Computed values

According to r²SCAN+rVV10, K4La6OsI14 [P4/mnc] has an EFG V$_{zz}$ (K) of -0.90 ×10²¹ V/m², a η$_{Q}$(K) of 0.44, a K quadrupolar coupling magnitude of 1.31 MHz and a highest ν$_{NQR}$(K) of 0.674 MHz.

At the DFT (r2SCAN) level, the Ba-Pd-Bi compound BaPd$_{4}$Bi$_{2}$ [I4/mcm, tetragonal] shows a Pd quadrupolar coupling magnitude of 52.6 MHz, a highest ν$_{NQR}$(Pd) of 15.0 MHz, an EFG V$_{zz}$ (Bi) of 14.7 ×10²¹ V/m², a η$_{Q}$(Bi) of 0.99, a Bi quadrupolar coupling magnitude of 150 MHz and a highest ν$_{NQR}$(Bi) of 22.9 MHz.

According to r²SCAN+U, Na$_{4}$CrSbO$_{6}$ [C2, monoclinic] has a frequency of the lowest Γ-point optical mode of 123 cm^-1.

At the DFT (r2SCAN) level, KBC$_{3}$F$_{5}$ [P2$_{1}$/c, monoclinic] shows an electron DOS effective mass of 9.2 m0, a CB effective density of states at room temperature of 7e+20 per cm³, an energy offset of the second conduction band from the first of 0.00 eV, a hole effective mass m$_{p}$* of 17 m0, a m$_{h}$* (DOS) of 13 m0 and a VB effective density of states at room temperature of 1.2e+21 per cm³.

At the r²SCAN+U level, Li$_{6}$Ni$_{9}$(PO$_{4}$)$_{8}$ [P-1, triclinic] (remark: the magnetic order is undecided) shows a maximum local magnetic moment of 1.73 μB, a μ$_{0M}$ of 0.04 T and a magnetic energy difference ΔE = E$_{other}$ − E$_{FM}$ (lowest-energy other order) of -7 meV per magnetic atom.

At the DFT (r2SCAN) level, CaRh$_{2}$InSi (calcium rhodium indium silicide) [I4mm, tetragonal] (at 5 GPa) shows an a of 4.169 angstrom, a lattice parameter c of 10.49 angstrom, a mass density of 7.083 g cm⁻³, an average distance from each atom to its closest neighbor of 2.536 angstrom and an In-site bond length averaged over the 5 nearest neighbours of 2.626 angstrom.

At the hybrid DFT (HSE06) level, Tl2MnSnS4 [I-42m] shows a calculated bandgap of 1.46 eV.

According to hybrid DFT (HSE06), Sn at the As position (site 2 of 2) in Cs$_{2}$As$_{3}$ (cesium arsenide) [Fmmm, orthorhombic] (substitution level 1/18) has a calculated max. energy gap near E$_{F}$ of 0.415 eV, a calculated HOMO-LUMO energy gap ΔE$_{HL}$ of 0.415 eV, a net spin magnetization integrated over the cell of 1 μB and a highest spin magnetic moment among all atomic sites of 0.163 μB.

At the r²SCAN+rVV10 shifted to the HSE06 gap level, KMg$_{4}$Sb$_{3}$ (potassium magnesium antimonide) [P4/mmm, tetragonal] shows a long-wavelength refractive index of 2.93, an ε$_{∞}$ of 8.61, an index of refraction at 589 nm of 3.46, a Δn(λ → ∞) of 0.079, a birefringence at 589 nm of 0.242 and an E$_{onset}$ (direct absorption, α = 1/μm) of 1.82 eV.

At the PET-OMat-S (machine-learned potential) level, γ-Mg$_{2}$GeO$_{4}$ (at 3 GPa) shows a lowest optical phonon frequency at Γ (imaginary shown as negative) of 199.9 cm^-1, a directionally averaged lattice thermal conductivity κ$_{L}$ at room temperature of 34.45 W/m·K and an average lattice thermal conductivity of the isotopically pure crystal at room temperature of 36.10 W/m·K.

At the r²SCAN+rVV10 level, 1T-HfTe$_{2}$ [P-3m1, trigonal] shows a u$_{rms}$ of Hf along c at 298 K of 0.106 angstrom, a r.m.s. amplitude of thermal vibration of Hf transverse to the c-axis at T = 298 K of 0.092 angstrom, a u$_{rms}$ of Te along c at 298 K of 0.093 angstrom and a r.m.s. amplitude of thermal vibration of Te transverse to the c-axis at T = 298 K of 0.088 angstrom.

At the r²SCAN+rVV10 level, the (401) surface of NbOI2 [C2] (ending in I over I, NbO, I and NbO) shows a calculated E$_{g}$(surface) of 1.06 eV.

At the r²SCAN+rVV10 level, Cs$_{2}$Pb$_{2}$O$_{3}$ (cesium lead oxide) [I2$_{1}$3, cubic] shows a vibrational free energy at 50 K of 31 meV atom⁻¹, a vibrational free energy at 100 K of 25 meV atom⁻¹, a vibrational free energy at 200 K of 0.0 meV atom⁻¹, a vibrational free energy at 298 K of -36 meV atom⁻¹, a vibrational free energy at 600 K of -186 meV atom⁻¹ and a vibrational free energy at 1000 K of -445 meV atom⁻¹.

At the r²SCAN+D3(BJ) level, Sn2S3Se [P-1] (+1.6% biaxial strain in the (100) plane) shows an a of 6.429 angstrom, a unit-cell parameter b of 7.517 angstrom, a lattice parameter c of 7.518 angstrom, a mass density of 4.632 g cm⁻³, an average distance from each atom to its closest neighbor of 2.607 angstrom and a smallest first-neighbour distance of selenium of 2.698 angstrom.

According to r²SCAN+U, angelellite (Fe$_{4}$O$_{3}$(AsO$_{4}$)$_{2}$) has a mean Bader atomic volume of iron of 7.8 Å³, a mean Bader atomic volume of arsenic of 7.5 Å³ and a mean Bader atomic volume of oxygen of 13.1 Å³.

According to HSE06+D3, ICl$_{3}$ [P-1, triclinic] (at 1.5 GPa) has a maximum distance from I to its first-shell neighbors of 2.348 angstrom and a relative volume change of -14.91 %.